DFT-LDA predicts that Sn substituting for Fe in Heusler Co₂FeSi (25% Sn doping) has a density of states within about 0.4 eV of the Fermi level of 1.074 states/eV per atom, a spin polarisation near the Fermi level of -51.13 %, a net spin moment of the cell of 14.26 μB and a largest spin moment on one atom of 2.491 μB. HSE06 hybrid DFT gives B substituting for C (next to 4 W) in W2TiSiC4 in P3m1 (1 in 16) (remark: doubtful: the average over energy may be far from the value at the Fermi level itself, and can even change the other way) a density of states within about 0.4 eV of the Fermi level of 0.287 states/eV per atom.